Simulation summary

r²SCAN shifted to the HSE06 gap predicts that the calcium tantalum oxide Ca₂Ta₂O₇ in Cmcm, No. 63 has a photon energy at which the direct absorption coefficient reaches 1 μm⁻¹ of 5.17 eV, a theoretical offset of the absorption onset above the band gap of 0.74 eV, a photon energy at which the direct absorption coefficient reaches 10 μm⁻¹ of 5.54 eV, an optical absorption coefficient for vertical transitions at a wavelength of 589 nm of 0.00 per μm and a maximum theoretical PV efficiency for a 0.5-micrometer-thick absorber (direct absorption only) of 0.0 %. DFT (r2SCAN) predicts that TiTaNb in P3m1 has a net magnetization of 0.00 μB per atom. DFT (r2SCAN) gives Ta₂GeC in P6₃/mmc, No. 194 a formation enthalpy of -0.54 eV atom⁻¹. r²SCAN+U predicts that double perovskite Sr₂CoTeO₆ has a Te–O nearest-neighbor distance of 1.93 Å, a Co–O nearest-neighbor distance of 2.10 Å and a Sr–O nearest-neighbor distance of 2.53 Å. DFT (r2SCAN) gives Y₃Pd₂AgIn₃ intermetallic in P6̄2m, No. 189 a mean atoms-in-molecules (AIM) basin volume for Y of 16.1 Å³, a mean atoms-in-molecules (AIM) basin volume for Pd of 26.7 Å³, a mean atoms-in-molecules (AIM) basin volume for Ag of 22.6 Å³ and a mean atoms-in-molecules (AIM) basin volume for In of 25.0 Å³. DFT (PBEsol) gives ordered CdSn₀.₅Ge₀.₅As₂ in Ama2, No. 40 a N(E) within ~0.4 eV of E_F of 0.212 states/eV per atom. DFT (r2SCAN) predicts that Y6CP2Se3 in C2/m has a real part of the dielectric constant at a wavelength of 633 nm of 6.3 and an Im(ε) at 633 nm of 2.6. DFT (r2SCAN) predicts that CaGe₄O₉ in C2, No. 5 has a band center of the strongest IR absorption of 749 cm-1, a maximum IR mode intensity of 1590 km/mol, a ΣI_IR of 9401 km/mol and a highest polar LO phonon frequency of 937 cm-1. DFT (r2SCAN) predicts that Y₄Pd₁₂Cu intermetallic in Im3̄m, No. 229 has an absorption cross section per unit volume of a small sphere in water from 400 to 700 nm of 11 μm²/μm³ and an absorption cross section per unit volume of a small sphere in water from 700 to 1350 nm of 3.2 μm²/μm³. MS-PBEl gives ordered Mg₁.₅Zn₀.₅Au in Cmmm, No. 65 a N(E) within ~0.2 eV of E_F of 0.278 states/eV per atom. r²SCAN+SOC predicts that the titanium vanadium palladium germanide Ti₂VPd₃Ge₃ in Amm2, No. 38 (remark: not the ground state; doubtful) has a theoretical E_gap of 0.00 eV. DFT (r2SCAN) gives SrLa8Co4 in I4/m an ε_2^inter(0.5 eV) of 68, an ε_2^inter(0.75 eV) of 52, an ε_2^inter(1 eV) of 40, an ε_2^inter(1.25 eV) of 29, an ε_2^inter(1.5 eV) of 23 and an ε_2^inter(2 eV) of 20.